First-principles data

- triclinic LiScHf4Zr15O39 in P1, triclinic: G0W0@r²SCAN (with r²SCAN's spin-orbit coupling added) calculated lowest direct energy gap at the G0W0 level including spin–orbit interaction 2.64 eV
- cubic Mg3CdSe4 in P-43m, cubic: G0W0@r²SCAN (with r²SCAN's spin-orbit coupling added) calculated lowest direct energy gap at the G0W0 level including spin–orbit interaction 3.67 eV, calculated energy difference between the lowest direct and fundamental quasiparticle gaps (G₀W₀ including spin–orbit coupling) 0.00 eV
- trigonal GaAlN2 in P3m1, trigonal: G0W0@r²SCAN (with r²SCAN's spin-orbit coupling added) calculated lowest direct energy gap at the G0W0 level including spin–orbit interaction 4.72 eV, calculated energy difference between the lowest direct and fundamental quasiparticle gaps (G₀W₀ including spin–orbit coupling) 0.00 eV